{"compound": "Se3TeW2", "space_group": "P3m1, #156", "method": "r2SCAN and r2SCAN+rVV10", "remark": "signs depend on the cell's orientation", "electronic contribution to the electro-optic coefficient r33 [pm/V]": -2.18, "electronic contribution to the electro-optic coefficient r51 [pm/V]": -0.19, "electronic contribution to the electro-optic coefficient r22 [pm/V]": 0.23, "electronic contribution to the electro-optic coefficient r13 [pm/V]": -0.08}
{"compound": "Ag3F7Pd", "space_group": "Cm, #8", "method": "r2SCAN", "remark": "signs depend on the cell's orientation", "electronic contribution to the electro-optic coefficient r51 [pm/V]": -6.84, "electronic contribution to the electro-optic coefficient r31 [pm/V]": 2.25, "electronic contribution to the electro-optic coefficient r33 [pm/V]": -6.68, "electronic contribution to the electro-optic coefficient r21 [pm/V]": 1.13, "electronic contribution to the electro-optic coefficient r62 [pm/V]": 1.35, "electronic contribution to the electro-optic coefficient r13 [pm/V]": -7.47}
{"compound": "SrCa(O2)2", "space_group": "C2", "method": "r2SCAN", "remark": "signs depend on the cell's orientation", "electronic contribution to the electro-optic coefficient r32 [pm/V]": 0.47, "electronic contribution to the electro-optic coefficient r43 [pm/V]": 0.56, "electronic contribution to the electro-optic coefficient r63 [pm/V]": -0.44, "electronic contribution to the electro-optic coefficient r52 [pm/V]": -0.38, "electronic contribution to the electro-optic coefficient r22 [pm/V]": 0.35, "electronic contribution to the electro-optic coefficient r41 [pm/V]": -0.42}